- rhombohedral Ni₂LaCa (R3m): r²SCAN+rVV10 magnetic moment per formula unit 0.00 μB
- monoclinic VTaGe₂ (C2/m): r²SCAN magnetic moment 0.00 μB/formula unit